- CuScAs2O7 [C2]: DFT-r2SCAN C44 36.7 GPa, C55 63.4 GPa, C66 22.9 GPa, C15 -16.5 GPa, C25 18.9 GPa, C35 20.7 GPa
- Ca2BiSb [R3m]: r2SCAN+rVV10 ε″ (interband, 0.5 eV) 6.1, ε″ (interband, 0.75 eV) 3.0, ε″ (interband, 1 eV) 2.5, ε″ (interband, 1.25 eV) 2.7, ε″ (interband, 1.5 eV) 3.8, ε″ (interband, 2 eV) 12
- Cu2Au [I4/mmm]: DFT-r2SCAN Vzz(Cu) -0.36 ×10²¹ V/m², Cu-site field-gradient asymmetry parameter 0.00, magnitude of CQ(Cu) 1.91 MHz, highest zero-field quadrupole resonance frequency of the Cu nuclei 0.954 MHz
- Bi2Sn3Se6 [R-3m]: HSE06 + spin-orbit coupling σaa/τ at zero doping and T = 300 K 0.44 ×10¹⁸ per Ω m s, σaa/τ at zero doping and T = 600 K 2.5 ×10¹⁸ per Ω m s, σaa/τ at zero doping and T = 900 K 5.8 ×10¹⁸ per Ω m s
- CaBe2Ge2 [P4/nmm]: DFT-r2SCAN electron occupation of the 4s subshell per germanium atom 1.2, barycentre of the filled part of the Ge 4s band referenced to the Fermi energy -8.95 eV, electron occupation of the 4p subshell per germanium atom 3.0, barycentre of the filled part of the Ge 4p band referenced to the Fermi energy -3.42 eV
- CoAsO4 [Pnc2]: G0W0+BSE energy of the first bright exciton 2.993 eV
- SrIrIn2Ga2 [Pmma]: DFT-r2SCAN strontium 4d density of states at the Fermi energy per eV per strontium atom 0.20, iridium 5d density of states at the Fermi energy per eV per iridium atom 0.23, indium 5s density of states at the Fermi energy per eV per indium atom 0.017, indium 5p density of states at the Fermi energy per eV per indium atom 0.23, gallium 4s density of states at the Fermi energy per eV per gallium atom 0.035, gallium 4p density of states at the Fermi energy per eV per gallium atom 0.17
- Y4PdZn [P4/mmm]: DFT-r2SCAN N(E) within ~0.2 eV of EF 0.994 states/eV per atom